At the r²SCAN level, Ti2MnRh3 intermetallic in #123 shows a compression modulus of 190 GPa.
According to r2SCAN+rVV10, As1 Br6 K2 Li1 in #148 has a 3p-projected electron count per K site in the occupied bands of 6.0, a band center ε_3p − E_VBM of occupied K states of -12.34 eV, a 4s-projected electron count per As site in the occupied bands of 2.0, a band center ε_4s − E_VBM of occupied As states of -9.38 eV, a 4p-projected electron count per As site in the occupied bands of 2.4 and a 4p-projected electron count per Br site in the occupied bands of 5.5.
At the r2SCAN+rVV10 level, CaMgTe2 in R-3m shows a volume per atom of 28.9 A^3/atom.
According to r²SCAN, InGa2AlO6 in C2/c (at 600 K) has a κL along a in a single 100 nm grain of 3.1 W/m-K, a κL along b in a single 100 nm grain of 3.9 W/m-K and a single-grain lattice thermal conductivity κl (c axis, 100 nm grain) of 5.0 W/m-K.
At the rVV10 level, Ga1 Ge1 Sb1 Se1 in #156 shows a volume per atom of 28.1 A^3/atom.
At the r²SCAN level, Bi4V2O11 (bismuth vanadium oxide) in #8 shows an E_above_hull of 17 meV per atom, a cohesive energy (E_coh) of 4.79 eV per atom, a density of 7.64 g/cm^3 and a ΔEf with SOC of -1.757 eV per atom.
At the r²SCAN level, Ni5Ga intermetallic in #65 shows a Ni 3d PDOS at EF (states/eV/Ni atom) of 0.78, a Ga 4s PDOS at EF (states/eV/Ga atom) of 0.067 and a Ga 4p PDOS at EF (states/eV/Ga atom) of 0.16.
At the r2SCAN + SOC level, electron transport in Ba3 Ca2 N6 Si2 in #15 shows a Seebeck coefficient at 900 K and a carrier concentration of 1e+18 cm⁻³ of -578 μV/K, a Seebeck coefficient at 900 K and a carrier concentration of 1e+19 cm⁻³ of -380 μV/K and a Seebeck coefficient at 900 K and a carrier concentration of 1e+20 cm⁻³ of -193 μV/K.
According to r²SCAN, Ba2AgScO4 in P4/mmm (at 300 K) has a cubic-to-harmonic force ratio in percent at classical thermal displacements of 17, a percentage contribution of four-phonon processes to the scattering of heat-carrying phonons of 11 and a percentage contribution of tunneling to thermal conductivity of 8.
At the PBEsol+DMFT at 600 K with a fixed double counting level, iron diboride in #59 (double counting: fixed, bands: pbesol, kelvin: 600) shows a magnetic-ion character at the poorer band edge in DMFT, set to 0 if gapless or if a wide band determines the gap of 0.00 %.
At the HSE06 level, Si→Te substitution at the NiSi(101)/Si(111) junction interface (1.95·10¹⁴ at./cm²) (remark: an idealized interface; the same calculation in r2SCAN failed its lab check) shows an electron SBH of 0.45 eV and a hole Schottky barrier height of 0.71 eV.
At the HSE06+D3(BJ) level, ordered In0.5Ga0.5BiS in #8 (strained +2.25% in shear between [001] and [010]) shows a lowest zone-centre optic mode frequency (negative when imaginary) of 47.70 cm^-1.
At the PBEsol level, antiperovskite Mg3NAs (under 5 GPa) shows a lowest zone-centre optic mode frequency (negative when imaginary) of 161.5 cm^-1.
According to r2SCAN+rVV10, SnGe3I8 in R-3m has a calculated direct band gap of 2.03 eV and a calculated Eg (with SOC) of 1.89 eV.
According to r²SCAN, Cu1 Ge2 P3 in #44 has a nearest-neighbour bond length d(Cu–P) of 2.25 angstrom and a nearest-neighbour bond length d(Ge–P) of 2.30 angstrom.
According to r²SCAN, Ba2Mg3Zn2 in C2/m has a modulus of elasticity in shear of 12.2 GPa, a modulus of elasticity in tension of 31.7 GPa, a Poisson's ratio ν of 0.30, a density of 3.82 g/cm^3, a bulk modulus −V(∂P/∂V) of 26.0 GPa and a universal anisotropy factor AU of 1.5.
According to r²SCAN, the point defect Si_Al in Sc5In2Al intermetallic in #69 (1 out of 4) has a DOS near EF (about ±0.4 eV) of 1.086 states/eV per atom.
According to r²SCAN, Tl3ThF7 (thallium thorium fluoride) in #63 has a root mean square displacement (RMSD) of Tl along the crystallographic a axis at 298 K of 0.177 angstrom, an RMS atomic displacement (Tl, b axis, 298 K) of 0.167 angstrom, a u_rms of Tl along c at 298 K of 0.136 angstrom, a root mean square displacement (RMSD) of Th along the crystallographic a axis at 298 K of 0.098 angstrom, an RMS atomic displacement (Th, b axis, 298 K) of 0.094 angstrom and a u_rms of Th along c at 298 K of 0.078 angstrom.
At the HSE06 level, the F_O-N_O associate in monoclinic hafnium dioxide (remark: F_O–N_O(+6) may not be converged; N_O(+5) may not be converged) shows a binding energy ((F_O-N_O)⁶⁺ formed from F_O⁺ + N_O⁵⁺, isolated defects minus complex) of -0.93 eV.
According to r²SCAN, the Si (001)–NbRh3 interface has an interface energy per unit area of -0.70 J m⁻².
According to r²SCAN, Sr3SmRhO6 (strontium samarium rhodium oxide) in #167 has a static dielectric constant κ of 14.1.
According to HSE06, the (001) facet of VPd2NiGe2 (vanadium palladium nickel germanide) in #115 (19.9 Å thick) (remark: doubtful: it includes the strain energy of another functional's geometry) has a specific surface energy of 0.76 J m⁻².
According to r2SCAN with HSE06 band edges, the point defect Cu_Ga in β-gallia (Wyckoff site 4i, x = 0.34, y = 0, z = 0.19) (remark: further charges may be stable) has a (0/−) defect level above the top of the valence band of 2.65 eV and a (0/−) defect level below the bottom of the conduction band of 1.53 eV.
At the r2SCAN+rVV10 level, Rb4P3 (rubidium phosphide) in #63 shows a total magnetic moment per atom of 0.00 μB/atom.